crystal, space group, theory, result
Lu5In3, P63/mcm, LAK, conventional cell volume 449.0 Å³; number of atoms in the cell 16
In3Al8BP12, P1, r2SCAN, conventional cell volume 498.5 Å³; number of formula units Z 1
TiNi6Si4, P-6m2, vdW-DF3-opt2, conventional cell volume 130.5 Å³; number of formula units Z 1
TiC2O6, C2, PBE, conventional cell volume (18 atoms) 183.4 Å³
B1 CdS, -, LDA, conventional cell volume 153.6 Å³; number of formula units Z 4
Ru4Rh2NiAl7, C2/m, r2SCAN, conventional cell volume (28 atoms) 363.9 Å³
LiAg2Al2, P4/nmm, SevenNet-l3i5 (machine-learned potential), conventional cell volume (10 atoms) 193.5 Å³
AlGeMoO6, Cmmm, r2SCAN+U, conventional cell volume 349.6 Å³; number of formula units Z 4
ZrP12, Fm-3m, r2SCAN+rVV10+SOC, conventional cell volume (Z = 4) 1000 Å³; volume per atom 19.24 Å³
FeGa, P6/mmm, vdW-DF-cx, conventional cell volume (6 atoms) 87.65 Å³; volume per atom 14.61 Å³
Zr2HfC, P63/mmc, r2SCAN, conventional cell volume (Z = 2) 148.0 Å³
Sc2Au2In, P4/mbm, r2SCAN, conventional cell volume 202.4 Å³; number of formula units Z 2
B27-TiB, -, PBEsol, conventional cell volume 83.17 Å³; number of formula units Z 4
CdZn3O4, Amm2, AM05, conventional cell volume 216.8 Å³; number of atoms in the cell 16
Th2Al3Si4, Cmce, r2SCAN, conventional cell volume 685.4 Å³; number of atoms in the cell 36; volume per atom 19.04 Å³
Cs2LiSbS4, I-42m, r2SCAN+rVV10, conventional cell volume (16 atoms) 474.6 Å³
C15H15F2N3O4S, P-1, r2SCAN+rVV10, conventional cell volume (80 atoms) 776.8 Å³
KNa3Ta4Si8O28, P1, r2SCAN, conventional cell volume (44 atoms) 634.9 Å³
InAlBSb3, Imm2, PET-OMAD-S (machine-learned potential), conventional cell volume 318.9 Å³; number of atoms in the cell 12
Sr3SiN3, R-3, r2SCAN, conventional cell volume (hexagonal axes) 765.4 Å³; number of atoms in the cell 42
KLi2AcBi2, P-3m1, PBEsol, conventional cell volume 185.1 Å³; number of formula units Z 1
trigonal Ti2C, R-3m, LDA, "conventional cell volume (hexagonal axes, 9 atoms) 112.6 Å³"
TaV2B6, P6/mmm, r2SCAN, conventional cell volume 73.98 Å³; number of formula units Z 1; volume per atom 8.220 Å³
rock salt CaSe, Fm-3m, optB88-vdW, conventional cell volume (Z = 4) 208.2 Å³
BaSrTi2O6, Amm2, PBE, conventional cell volume (20 atoms) 260.4 Å³; volume per atom 13.02 Å³
MgFeBeH6, R3, r2SCAN, "conventional cell volume (hexagonal axes, Z = 3) 186.3 Å³; volume per atom 6.900 Å³"
SrLuY3Si4, Pmmn, r2SCAN, conventional cell volume (Z = 2) 443.9 Å³
YCu2P2, P-3m1, r2SCAN, conventional cell volume 84.10 Å³; number of formula units Z 1
Cd4PTe2Br, Pmm2, PW91, conventional cell volume 270.0 Å³; number of atoms in the cell 8
Sc4YN5, Immm, r2SCAN, conventional cell volume (Z = 2) 241.2 Å³
AlTaO4, Cmmm, PBEsol, conventional cell volume (12 atoms) 124.2 Å³
L12 ScGa3, -, PET-OMAD-S (machine-learned potential), conventional cell volume (Z = 1) 66.19 Å³; volume per atom 16.55 Å³